Calculated properties

Formula & Space group & Functional & Width of the clear window above the lowest plasmon [eV] & Width of the hyperbolic range of photon energy [eV] & Chroma C* & Lightness L* & Redness a* & Yellowness b* \\
\hline
orthorhombic Bi₃Na₂K & Pmmm & r2SCAN+rVV10 & 0.19 & 2.27 & 4 & 83 & 2 & -3 \\
BaSrGa4 & P6/mmm & DFT (r2SCAN) & 0.00 & 0.00 & 25 & 64 & 24 & -8 \\
orthorhombic RuBr₂F & Immm & r2SCAN+rVV10 & 1.06 & 0.80 & 4 & 52 & -2 & 3 \\
CsCl-type CoZr & - & DFT (r2SCAN) & 0.00 & 0.00 & 5 & 73 & 1 & -5 \\
half-Heusler PtMgSb & - & r2SCAN+rVV10 & 0.00 & 0.00 & 38 & 56 & 38 & -2 \\
tetragonal Cs₄Te₂Cl₃ & P4/mmm & r2SCAN+rVV10 & 1.48 & 2.41 & 32 & 81 & -9 & 30 \\
cubic Au₄Mg₇Li₅ & P4̄3m & DFT (r2SCAN) & 0.00 & 0.00 & 39 & 92 & -10 & 38 \\
hexagonal SnLiNa & P6₃/mmc & r2SCAN+rVV10 & 0.00 & 1.00 & 7 & 74 & -6 & -3 \\
tetragonal BiSrI & I4/mmm & r2SCAN+rVV10 & 0.01 & 2.09 & 51 & 79 & 4 & 51 \\